DFT (r2SCAN) gives Na₃Ga₂RhO₆ (sodium gallium rhodium oxide) (space group C2/m) a hole mass (along b) of 4.9 m_e, a hole mass (at 4° from the normal to the bc plane) of 5.1 m_e and a hole mass (at 4° from c) of 13 m_e.
DFT (r2SCAN) predicts that AgS₂O₆F₂ (space group P2₁/c) has a hole mass (along c) of 1.8 m_e and a hole mass (along b) of 3.4 m_e.
r2SCAN+U predicts that MgMnGeO4 (space group Imma) has a hole mass (along a) of 2.3 m_e, a hole mass (along b) of 2.3 m_e and a hole mass (along c) of 29 m_e.
DFT (r2SCAN) gives CuScSnS₃ (copper scandium tin sulfide) (space group Pnma) a hole mass (along b) of 1.1 m_e, a hole mass (along c) of 2.3 m_e and a hole mass (along a) of 2.6 m_e.
DFT (r2SCAN) predicts that ternary skutterudite Rh2Ge3S3 (space group R-3) has a hole mass (in the ab plane) of 0.32 m_e and a hole mass (along c) of 0.29 m_e.
r2SCAN+rVV10 predicts that Li₂ZrBr₆ (lithium zirconium bromide) (space group P3̄1m) has a hole mass (in the ab plane) of 3.8 m_e and a hole mass (along c) of 0.56 m_e.
r2SCAN+rVV10 gives C₁₃H₁₀N₂O₃ (space group P1̄) a hole mass (at 10° from a) of 4.6 m_e, a hole mass (at 10° from [1−11]) of 30 m_e and a hole mass (at 20° from the normal to the ac plane) of 35 m_e.
DFT (r2SCAN) predicts that CuDy₂LiO₂Se₂ (space group P4̄m2) has a hole mass (in the ab plane) of 0.72 m_e and a hole mass (along c) of 4.0 m_e.
r2SCAN+rVV10 gives C₁₀H₁₂La₂O₁₆ (space group P2₁/c) a hole mass (at 5° from the normal to the bc plane) of 4.2 m_e, a hole mass (along b) of 17 m_e and a hole mass (at 5° from c) of 37 m_e.
r2SCAN+rVV10 gives C₁₄H₁₄CdN₆O₃S₂ (space group C2/c) a hole mass (along c) of 7.2 m_e and a hole mass (along b) of 31 m_e.
DFT (r2SCAN) predicts that Rb₃GeF₇ (space group P4/mbm) has a hole mass (in the ab plane) of 4.0 m_e and a hole mass (along c) of 14 m_e.
r2SCAN+rVV10 predicts that α-Se₂Br₂ has a hole mass (along c) of 0.95 m_e, a hole mass (along a) of 1.4 m_e and a hole mass (along b) of 8.1 m_e.